Simulation summary

Q: What does r²SCAN+U give for tetragonal AlCoFeO₄ in P4₁?
A: The unit cell volume is 279.4 Å³, the number of formula units Z is 4 and the volume per atom is 9.980 Å³.

Q: What does r²SCAN+rVV10 give for monoclinic CuRbS₃Si in C2/m?
A: The cell volume V is 613.2 Å³ and the number of atoms in the cell is 24.

Task: estimate the r²SCAN+D3(BJ)-ATM+SOC result for orthorhombic Cs₃FH₂ in Immm.
Answer: unit cell volume (12 atoms) 355.2 Å³

Q: What does GFN1-xTB (tight binding) give for In3AlN4 in Cm?
A: The volume of the unit cell (16 atoms) is 257.3 Å³.